First-principles data

Task: estimate the PET-MAD-S 1.6 (machine-learned potential) result for Y2TeSeF2 (space group #12).
Answer: conventional cell volume (Z = 4) 545.8 Å³ and volume per atom 22.74 Å³

Q: What does DFT-HSE06 give for MnCN2 (space group #194)?
A: The conventional cell volume is 92.96 Å³ and the number of atoms in the cell is 8.

Task: estimate the PET-OMat-S (machine-learned potential) result for W6Mo (space group Fmmm).
Answer: conventional cell volume (28 atoms) 451.3 Å³

Task: estimate the HISS result for BiInNa2 (space group #63).
Answer: conventional cell volume 474.3 Å³, number of atoms in the cell 16 and volume per atom 29.64 Å³

Task: estimate the DFT-PBEsol result for MoSrRa2O6 (space group #12).
Answer: conventional cell volume (20 atoms) 319.0 Å³

Q: What does DFT-PBEsol give for MoPd (space group Pmma)?
A: The conventional cell volume (4 atoms) is 58.74 Å³.

Task: estimate the DFT-r2SCAN result for double perovskite TlAgCs2Cl6.
Answer: conventional cell volume (40 atoms) 1194 Å³

Q: What does r2SCAN+rVV10 give for BeMgS2 (space group #92)?
A: The conventional cell volume (Z = 4) is 298.2 Å³.

Q: What does r2SCAN+D4 give for YSAG (Al3Sc2Y3O12)?
A: The conventional cell volume (160 atoms) is 1862 Å³.

Task: estimate the r2SCAN+rVV10 result for L10 AgSbTe2.
Answer: conventional cell volume 110.8 Å³ and number of formula units Z 1

Q: What does r2SCAN+rVV10 give for SnAu2Tl2S4 (space group #13)?
A: The conventional cell volume is 454.3 Å³ and the number of formula units Z is 2.

Q: What does LDA+U give for GaAg2CaGe (space group #107)?
A: The conventional cell volume (Z = 2) is 192.0 Å³.

Q: What does WC give for Zr3YN4 (space group #221)?
A: The conventional cell volume is 98.20 Å³ and the number of atoms in the cell is 8.

Task: estimate the DFT-PBEsol result for MnTe (space group #194).
Answer: conventional cell volume (Z = 2) 85.97 Å³

Q: What does DFT-r2SCAN give for GaSn2TaO8 (space group P2)?
A: The conventional cell volume (12 atoms) is 135.2 Å³.

Task: estimate the DFT (LDA) result for Al4TeSeS2 (space group #6).
Answer: conventional cell volume 199.9 Å³ and number of formula units Z 1

Q: What does MACE-MPA-0+D3(BJ) (machine-learned potential) give for Bi3SbS2Te4 (space group #160)?
A: The conventional cell volume (hexagonal axes) is 911.2 Å³ and the number of formula units Z is 3.

Task: estimate the optB88-vdW result for Ti2S3Te (space group #156).
Answer: conventional cell volume 130.7 Å³, number of formula units Z 1 and volume per atom 21.78 Å³

Q: What does DFT (LDA) give for ScSmO3 (space group #62)?
A: The conventional cell volume (20 atoms) is 242.6 Å³.

Q: What does DFT-PBE give for WMoN2 (space group P63/mmc)?
A: The conventional cell volume (8 atoms) is 81.51 Å³.

Q: What does r2SCAN+D3(BJ) give for BiSrSe2F (space group #129)?
A: The conventional cell volume (10 atoms) is 248.8 Å³.

Task: estimate the Stillinger-Weber (force field) result for ZnCd4SeTe4 (space group #119).
Answer: conventional cell volume 629.9 Å³ and number of formula units Z 2

Task: estimate the r2SCAN+rVV10 result for Ge (space group C2/m).
Answer: conventional cell volume 2114 Å³ and number of atoms in the cell 92

Q: What does PET-MAD-S 1.6 (machine-learned potential) give for LiNbO3-type SnZnO3?
A: The conventional cell volume (hexagonal axes) is 337.9 Å³, the number of atoms in the cell is 30 and the volume per atom is 11.26 Å³.

Task: estimate the DFT-HSE06 result for Na2CdO2 (space group Pbcn).
Answer: conventional cell volume (20 atoms) 294.2 Å³ and volume per atom 14.71 Å³

Task: estimate the DFT-r2SCAN result for Tl2S2Te (space group #36).
Answer: conventional cell volume 590.7 Å³ and number of atoms in the cell 20

Q: What does r2SCAN+U give for UNa2F6 (space group #147)?
A: The conventional cell volume is 229.7 Å³ and the number of formula units Z is 2.

Q: What does r2SCAN+rVV10 give for ReMoNb2Se8 (space group #156)?
A: The conventional cell volume (Z = 1) is 257.4 Å³.

Task: estimate the PET-OMAD-S+D3(BJ) (machine-learned potential) result for C10H6Ga2F4N4 (space group #12) (remark: doubtful: it relaxed to a cell whose proportions differ from the given one's by over 8%).
Answer: conventional cell volume (52 atoms) 599.2 Å³

Task: estimate the DFT (LDA) result for Al2Zr (space group #191).
Answer: conventional cell volume (Z = 1) 52.01 Å³

Q: What does r2SCAN+U give for A-site-ordered perovskite Fe4Cu3DyO12?
A: The conventional cell volume (40 atoms) is 399.2 Å³.

Q: What does DFT-r2SCAN give for GaPO4 (space group #82)?
A: The conventional cell volume is 178.4 Å³ and the number of formula units Z is 2.